We ran r2SCAN on TiIrGa (space group P-62m) and found that its average QTAIM atomic volume of Ti is 9.7 Å^3, its average QTAIM atomic volume of Ir is 21.9 Å^3 and its average QTAIM atomic volume of Ga is 13.4 Å^3.
When Sr3CaRh (space group C2/m) is calculated with r2SCAN, the average QTAIM atomic volume of Sr is 34.0 Å^3, the average QTAIM atomic volume of Ca is 38.9 Å^3 and the average QTAIM atomic volume of Rh is 59.3 Å^3.
When C2H4Li2N2O6S (space group P21/c) is calculated with r2SCAN+rVV10, the average QTAIM atomic volume of Li is 3.2 Å^3, the average QTAIM atomic volume of C is 5.4 Å^3, the average QTAIM atomic volume of O is 16.7 Å^3, the average QTAIM atomic volume of N is 14.8 Å^3, the average QTAIM atomic volume of H is 1.9 Å^3 and the average QTAIM atomic volume of S is 4.5 Å^3.
When C18H4F4N4S4 (space group P-1) is calculated with r2SCAN+rVV10, the average QTAIM atomic volume of C is 8.8 Å^3, the average QTAIM atomic volume of H is 5.6 Å^3, the average QTAIM atomic volume of N is 15.6 Å^3, the average QTAIM atomic volume of S is 23.0 Å^3 and the average QTAIM atomic volume of F is 15.5 Å^3.
When Sr2IrAuC (space group P4/mmm) is calculated with r2SCAN, the average QTAIM atomic volume of Sr is 18.7 Å^3, the average QTAIM atomic volume of Ir is 28.8 Å^3, the average QTAIM atomic volume of Au is 35.6 Å^3 and the average QTAIM atomic volume of C is 13.8 Å^3.
We ran r2SCAN on CrMn2Ni (space group P4/mmm) and found that its average QTAIM atomic volume of Cr is 13.0 Å^3, its average QTAIM atomic volume of Mn is 12.6 Å^3 and its average QTAIM atomic volume of Ni is 14.1 Å^3.
We ran r2SCAN+rVV10 on Ba6GaBr5 (space group C2/m) and found that its average QTAIM atomic volume of Ba is 32.0 Å^3, its average QTAIM atomic volume of Ga is 52.8 Å^3 and its average QTAIM atomic volume of Br is 40.4 Å^3.
We ran r2SCAN on SrGaSbO (space group P63mc) and found that its average QTAIM atomic volume of Sr is 19.6 Å^3, its average QTAIM atomic volume of Ga is 17.0 Å^3, its average QTAIM atomic volume of Sb is 39.6 Å^3 and its average QTAIM atomic volume of O is 18.8 Å^3.
When Os2Al3 (space group I4/mmm) is calculated with r2SCAN, the average QTAIM atomic volume of Os is 26.9 Å^3 and the average QTAIM atomic volume of Al is 4.8 Å^3.
When CsNa2SbS4 (space group I-42m) is calculated with r2SCAN+rVV10, the average QTAIM atomic volume of Cs is 36.7 Å^3, the average QTAIM atomic volume of Na is 11.1 Å^3, the average QTAIM atomic volume of Sb is 18.8 Å^3 and the average QTAIM atomic volume of S is 39.0 Å^3.
When Ti4Pt5Zn (space group P4/mmm) is calculated with r2SCAN, the average QTAIM atomic volume of Ti is 9.7 Å^3, the average QTAIM atomic volume of Pt is 20.4 Å^3 and the average QTAIM atomic volume of Zn is 10.6 Å^3.
When NdMn6Ge6 (space group P6/mmm) is calculated with r2SCAN, the average QTAIM atomic volume of Nd is 17.3 Å^3, the average QTAIM atomic volume of Mn is 12.0 Å^3 and the average QTAIM atomic volume of Ge is 17.5 Å^3.
We ran r2SCAN on Co4Ni3 (space group P63/m) and found that its average QTAIM atomic volume of Co is 10.5 Å^3 and its average QTAIM atomic volume of Ni is 10.7 Å^3.
When Mg3RhIn2 (space group Cmmm) is calculated with r2SCAN, the average QTAIM atomic volume of Mg is 6.7 Å^3, the average QTAIM atomic volume of Rh is 33.5 Å^3 and the average QTAIM atomic volume of In is 32.0 Å^3.
We ran r2SCAN+rVV10 on Tl3LaPu2S6 (space group C2/m) and found that its average QTAIM atomic volume of Tl is 30.7 Å^3, its average QTAIM atomic volume of La is 21.2 Å^3, its average QTAIM atomic volume of Pu is 20.6 Å^3 and its average QTAIM atomic volume of S is 29.3 Å^3.
When KIn(SeO4)2 (space group R-3) is calculated with r2SCAN, the average QTAIM atomic volume of K is 21.0 Å^3, the average QTAIM atomic volume of In is 11.4 Å^3, the average QTAIM atomic volume of Se is 8.4 Å^3 and the average QTAIM atomic volume of O is 16.4 Å^3.
When KMgNpCl6 (space group P-31c) is calculated with r2SCAN+U, the average QTAIM atomic volume of K is 22.5 Å^3, the average QTAIM atomic volume of Mg is 5.6 Å^3, the average QTAIM atomic volume of Np is 21.6 Å^3 and the average QTAIM atomic volume of Cl is 35.9 Å^3.
When LaRu2Sb2 (space group I4/mmm) is calculated with r2SCAN, the average QTAIM atomic volume of La is 23.0 Å^3, the average QTAIM atomic volume of Ru is 20.3 Å^3 and the average QTAIM atomic volume of Sb is 23.3 Å^3.
When Ca2Mn(AsO4)2·2H2O (space group P21/c) is calculated with r2SCAN+U, the average QTAIM atomic volume of Ca is 11.9 Å^3, the average QTAIM atomic volume of Mn is 10.1 Å^3, the average QTAIM atomic volume of H is 1.4 Å^3, the average QTAIM atomic volume of As is 7.8 Å^3 and the average QTAIM atomic volume of O is 15.1 Å^3.
When In4GaSn5 (space group Cmmm) is calculated with r2SCAN, the average QTAIM atomic volume of In is 25.3 Å^3, the average QTAIM atomic volume of Ga is 20.1 Å^3 and the average QTAIM atomic volume of Sn is 27.8 Å^3.
When BaCa2Zr2O7 (space group Imm2) is calculated with r2SCAN, the average QTAIM atomic volume of Ba is 23.9 Å^3, the average QTAIM atomic volume of Ca is 11.2 Å^3, the average QTAIM atomic volume of Zr is 10.4 Å^3 and the average QTAIM atomic volume of O is 15.5 Å^3.
When Ba2Cu2PaS5 (space group C2/m) is calculated with r2SCAN, the average QTAIM atomic volume of Ba is 25.9 Å^3, the average QTAIM atomic volume of Cu is 13.4 Å^3, the average QTAIM atomic volume of Pa is 19.7 Å^3 and the average QTAIM atomic volume of S is 27.1 Å^3.
When CoMn(PO4)2 (space group P1) is calculated with r2SCAN+U, the average QTAIM atomic volume of Co is 9.6 Å^3, the average QTAIM atomic volume of Mn is 6.9 Å^3, the average QTAIM atomic volume of P is 2.8 Å^3 and the average QTAIM atomic volume of O is 14.6 Å^3.
When Pd8Sn2B (space group Immm) is calculated with r2SCAN, the average QTAIM atomic volume of Pd is 16.1 Å^3, the average QTAIM atomic volume of Sn is 15.7 Å^3 and the average QTAIM atomic volume of B is 7.2 Å^3.
When C10H8CdCl2I2N2 (space group P21/c) is calculated with r2SCAN+rVV10, the average QTAIM atomic volume of N is 14.4 Å^3, the average QTAIM atomic volume of H is 6.4 Å^3, the average QTAIM atomic volume of Cd is 17.4 Å^3, the average QTAIM atomic volume of C is 10.8 Å^3, the average QTAIM atomic volume of I is 45.8 Å^3 and the average QTAIM atomic volume of Cl is 33.0 Å^3.
When HgIn2ICl (space group C2/m) is calculated with r2SCAN+rVV10, the average QTAIM atomic volume of Hg is 33.4 Å^3, the average QTAIM atomic volume of In is 27.1 Å^3, the average QTAIM atomic volume of I is 42.8 Å^3 and the average QTAIM atomic volume of Cl is 30.5 Å^3.
When PdPt3As (space group Cmcm) is calculated with r2SCAN, the average QTAIM atomic volume of Pd is 15.4 Å^3, the average QTAIM atomic volume of Pt is 17.6 Å^3 and the average QTAIM atomic volume of As is 12.6 Å^3.
When MnTeCl6 (space group C2/m) is calculated with r2SCAN+U+rVV10, the average QTAIM atomic volume of Mn is 11.5 Å^3, the average QTAIM atomic volume of Te is 17.4 Å^3 and the average QTAIM atomic volume of Cl is 31.3 Å^3.
When Y2Co (space group Pnma) is calculated with r2SCAN, the average QTAIM atomic volume of Y is 19.1 Å^3 and the average QTAIM atomic volume of Co is 31.9 Å^3.
When RuRh3Zn2 (space group P4/mmm) is calculated with r2SCAN, the average QTAIM atomic volume of Ru is 13.6 Å^3, the average QTAIM atomic volume of Rh is 15.2 Å^3 and the average QTAIM atomic volume of Zn is 10.6 Å^3.
When SrCa2Ge6 (space group P6/mmm) is calculated with r2SCAN, the average QTAIM atomic volume of Sr is 19.4 Å^3, the average QTAIM atomic volume of Ca is 15.2 Å^3 and the average QTAIM atomic volume of Ge is 27.7 Å^3.
When BaCa2Ag2 (space group P21/m) is calculated with r2SCAN, the average QTAIM atomic volume of Ba is 35.1 Å^3, the average QTAIM atomic volume of Ca is 18.8 Å^3 and the average QTAIM atomic volume of Ag is 48.5 Å^3.